formula  space group  functional  remark  B/G ratio  compressional wave velocity [km/s]  shear wave velocity [km/s]  Debye velocity [km/s]  Θ_D [K]  minimum lattice thermal conductivity [W m⁻¹ K⁻¹]
Y2CuGa3  Pmm2  r2SCAN  metallic, and in good metals electrons carry most of the heat  1.51  4.99  2.96  3.28  361  0.83
rock salt HoN  -  r2SCAN  -  1.29  5.92  3.66  4.03  495  1.3
C8H12FeN2O4S  #26  r2SCAN+rVV10  -  3.40  5.23  2.40  2.71  388  1.3
Sc3MgFe2  #123  r2SCAN  metallic, and in good metals electrons carry most of the heat  1.59  5.57  3.26  3.61  401  0.93
CsRbS  P4/nmm  r2SCAN+rVV10  -  2.53  2.82  1.43  1.61  139  0.27
ScZrCu2  Pm  r2SCAN  metallic, and in good metals electrons carry most of the heat  2.67  4.93  2.46  2.76  318  0.82
Y2MgPt4Si3  #115  r2SCAN  metallic, and in good metals electrons carry most of the heat  3.65  4.48  2.01  2.26  259  0.70
Ru(SO4)2  C2/m  r2SCAN+rVV10  -  1.82  3.53  1.99  2.21  282  0.77
Hf2ON2  #11  r2SCAN  -  1.93  5.37  2.97  3.31  426  1.2
Ba8AsN4  C2/m  r2SCAN+rVV10  metallic, and in good metals electrons carry most of the heat  4.23  2.70  1.14  1.29  120  0.27
V3Zn2N  P4132  r2SCAN  metallic, and in good metals electrons carry most of the heat  1.54  7.41  4.37  4.84  637  1.8
TiAu3  Pmmn  r2SCAN  metallic, and in good metals electrons carry most of the heat  3.05  3.84  1.83  2.06  239  0.63